DFT results

compound, space group, case, theory, remark, highest-frequency Γ mode without LO–TO splitting [1/cm]
L12 MnNi3, Pm-3m, +2% uniaxial strain along [001], HISS, "doubtful: the run may have ended in a false, metastable or unconverged electronic or spin state; without LO-TO splitting", 300